First-principles data

CoP3 in Im-3 | r2SCAN with spin–orbit coupling (remark: The undoped crystal's own electrons and holes change the coefficient by 10 μV/K or more up to 10¹⁹ per cm³ at 300 K, up to 10¹⁹ at 600 K and up to 10²⁰ at 900 K, and the second set's often at heavier doping and lower temperature too. Those values hang on the overlap, and on giving electrons and holes the same relaxation time. r2SCAN can close a real gap. HSE06 gives these bands a gap of 0.17 eV) | 300 K thermoelectric power (TEP) without doping: -3 μV/K | 600 K thermoelectric power (TEP) without doping: 8 μV/K | 900 K thermoelectric power (TEP) without doping: 11 μV/K
beta-CdP2 in P43212 | r2SCAN with spin–orbit coupling | 900 K thermoelectric power (TEP) without doping: -266 μV/K
Bi2Te3 in R3m | r2SCAN with spin–orbit coupling (remark: The undoped crystal's own electrons and holes change the coefficient by 10 μV/K or more up to 10¹⁸ per cm³ at 300 K, up to 10²⁰ at 600 K and up to 10²⁰ at 900 K, and the second set's often at heavier doping and lower temperature too. Those values, of which some even have their sign reversed, hang on the gap, and on giving electrons and holes the same relaxation time. r2SCAN usually makes a gap too narrow. HSE06 gives these bands a gap of 0.25 eV) | 300 K thermoelectric power (TEP) without doping: -147 μV/K | 600 K thermoelectric power (TEP) without doping: -80 μV/K | 900 K thermoelectric power (TEP) without doping: -50 μV/K
α-Na2S2 in P-62m | r2SCAN with spin–orbit coupling (remark: The undoped crystal's own electrons and holes change the coefficient by 10 μV/K or more up to 10¹⁸ per cm³ at 900 K, and the second set's often at heavier doping and lower temperature too. Those values hang on the gap, and on giving electrons and holes the same relaxation time. r2SCAN usually makes a gap too narrow. HSE06 gives these bands a gap of 1.89 eV) | intrinsic a-axis thermopower at 600 K: 422 μV/K | intrinsic a-axis thermopower at 900 K: 463 μV/K | thermoelectric power of the undoped crystal parallel to the c axis at 600 K: -782 μV/K | thermoelectric power of the undoped crystal parallel to the c axis at 900 K: -581 μV/K
η-Ta2N3 in Pnma | r2SCAN with spin–orbit coupling (remark: The undoped crystal's own electrons and holes change the coefficient by 10 μV/K or more up to 10²¹ per cm³ at 300 K, up to 10²¹ at 600 K and up to 10²¹ at 900 K, and the second set's often at heavier doping and lower temperature too. Those values hang on the overlap, and on giving electrons and holes the same relaxation time. r2SCAN can close a real gap. HSE06 gives these bands no gap) | 300 K thermoelectric power (TEP) without doping: 5 μV/K | 600 K thermoelectric power (TEP) without doping: 11 μV/K | 900 K thermoelectric power (TEP) without doping: 17 μV/K
Hf3PN6 in Cmc21 | HSE06 with spin–orbit coupling | intrinsic a-axis thermopower at 300 K: 28 μV/K | intrinsic a-axis thermopower at 600 K: 54 μV/K | intrinsic a-axis thermopower at 900 K: 82 μV/K | Seebeck coefficient along b at zero doping and T = 300 K: 16 μV/K | Seebeck coefficient along b at zero doping and T = 600 K: 31 μV/K | Seebeck coefficient along b at zero doping and T = 900 K: 52 μV/K
Cd2Zn2Te3Se in C2 | r2SCAN with spin–orbit coupling | S (undoped, highest-σ direction, 600 K): -592 μV/K | S (undoped, highest-σ direction, 900 K): -401 μV/K | thermoelectric power of the undoped crystal along its second-best conducting axis at 600 K: -674 μV/K | thermoelectric power of the undoped crystal along its second-best conducting axis at 900 K: -439 μV/K | zero-doping Seebeck coefficient at 600 K in the third most conductive principal direction: -735 μV/K | zero-doping Seebeck coefficient at 900 K in the third most conductive principal direction: -470 μV/K
BaCaMgP2 in Cmc21 | r2SCAN with spin–orbit coupling (remark: The undoped crystal's own electrons and holes change the coefficient by 10 μV/K or more up to 10¹⁸ per cm³ at 900 K, and the second set's often at heavier doping and lower temperature too. Those values hang on the gap, and on giving electrons and holes the same relaxation time. r2SCAN usually makes a gap too narrow. HSE06 gives these bands a gap of 1.38 eV) | intrinsic a-axis thermopower at 600 K: -794 μV/K | intrinsic a-axis thermopower at 900 K: -565 μV/K | Seebeck coefficient along b at zero doping and T = 600 K: -347 μV/K | Seebeck coefficient along b at zero doping and T = 900 K: -271 μV/K | thermoelectric power of the undoped crystal parallel to the c axis at 600 K: 513 μV/K | thermoelectric power of the undoped crystal parallel to the c axis at 900 K: 328 μV/K
MgCdSi2As4 in I-4 | HSE06 with spin–orbit coupling | 900 K thermoelectric power (TEP) without doping: -349 μV/K
La2Ag2O2SeS in P4mm | r2SCAN with spin–orbit coupling | 900 K thermoelectric power (TEP) without doping: -431 μV/K
BiRe2O6 in C2/c | r2SCAN with spin–orbit coupling (remark: The undoped crystal's own electrons and holes change the coefficient by 10 μV/K or more up to 10²¹ per cm³ at 300 K, up to 10²¹ at 600 K and up to 10²¹ at 900 K, and the second set's often at heavier doping and lower temperature too. Those values, of which some even have their sign reversed, hang on the overlap, and on giving electrons and holes the same relaxation time. r2SCAN can close a real gap. HSE06 gives these bands no gap) | S (undoped, highest-σ direction, 300 K): -7 μV/K | S (undoped, highest-σ direction, 600 K): -5 μV/K | S (undoped, highest-σ direction, 900 K): -22 μV/K | thermoelectric power of the undoped crystal along its second-best conducting axis at 300 K: -17 μV/K | thermoelectric power of the undoped crystal along its second-best conducting axis at 600 K: -24 μV/K | thermoelectric power of the undoped crystal along its second-best conducting axis at 900 K: -1 μV/K
CaSn5Te6 in C2/m | r2SCAN with spin–orbit coupling (remark: The undoped crystal's own electrons and holes change the coefficient by 10 μV/K or more up to 10¹⁸ per cm³ at 600 K and up to 10¹⁹ at 900 K, and the second set's often at heavier doping and lower temperature too. Those values hang on the gap, and on giving electrons and holes the same relaxation time. r2SCAN usually makes a gap too narrow. HSE06 gives these bands a gap of 0.51 eV) | 300 K thermoelectric power (TEP) without doping: 115 μV/K | 600 K thermoelectric power (TEP) without doping: 67 μV/K | 900 K thermoelectric power (TEP) without doping: 41 μV/K
LaTaON2 in Fmmm | r2SCAN with spin–orbit coupling (remark: The undoped crystal's own electrons and holes change the coefficient by 10 μV/K or more up to 10¹⁹ per cm³ at 900 K, and the second set's often at heavier doping and lower temperature too. Those values hang on the gap, and on giving electrons and holes the same relaxation time. r2SCAN usually makes a gap too narrow. HSE06 gives these bands a gap of 1.60 eV) | intrinsic a-axis thermopower at 600 K: -824 μV/K | intrinsic a-axis thermopower at 900 K: -588 μV/K | Seebeck coefficient along b at zero doping and T = 600 K: -257 μV/K | Seebeck coefficient along b at zero doping and T = 900 K: -188 μV/K | thermoelectric power of the undoped crystal parallel to the c axis at 600 K: -482 μV/K | thermoelectric power of the undoped crystal parallel to the c axis at 900 K: -336 μV/K
In2Se3 in P-3m1 | r2SCAN with spin–orbit coupling (remark: The undoped crystal's own electrons and holes change the coefficient by 10 μV/K or more up to 10¹⁸ per cm³ at 300 K, up to 10²⁰ at 600 K and up to 10²⁰ at 900 K, and the second set's often at heavier doping and lower temperature too. Those values, of which some even have their sign reversed, hang on the gap, and on giving electrons and holes the same relaxation time. r2SCAN usually makes a gap too narrow. HSE06 gives these bands a gap of 0.60 eV) | intrinsic a-axis thermopower at 300 K: -396 μV/K | intrinsic a-axis thermopower at 600 K: -221 μV/K | intrinsic a-axis thermopower at 900 K: -165 μV/K | thermoelectric power of the undoped crystal parallel to the c axis at 300 K: 98 μV/K | thermoelectric power of the undoped crystal parallel to the c axis at 600 K: 77 μV/K | thermoelectric power of the undoped crystal parallel to the c axis at 900 K: 59 μV/K
Cu3PSe3S in Cm | r2SCAN with spin–orbit coupling (remark: The undoped crystal's own electrons and holes change the coefficient by 10 μV/K or more up to 10¹⁹ per cm³ at 600 K and up to 10²⁰ at 900 K, and the second set's often at heavier doping and lower temperature too. Those values, of which some even have their sign reversed, hang on the gap, and on giving electrons and holes the same relaxation time. r2SCAN usually makes a gap too narrow. HSE06 gives these bands a gap of 1.10 eV) | S (undoped, highest-σ direction, 300 K): 345 μV/K | S (undoped, highest-σ direction, 600 K): 149 μV/K | S (undoped, highest-σ direction, 900 K): -136 μV/K | thermoelectric power of the undoped crystal along its second-best conducting axis at 300 K: -518 μV/K | thermoelectric power of the undoped crystal along its second-best conducting axis at 600 K: -218 μV/K | thermoelectric power of the undoped crystal along its second-best conducting axis at 900 K: 71 μV/K
CaPdBN in P4/nmm | HSE06 with spin–orbit coupling | 300 K thermoelectric power (TEP) without doping: -38 μV/K | 600 K thermoelectric power (TEP) without doping: -27 μV/K | 900 K thermoelectric power (TEP) without doping: -22 μV/K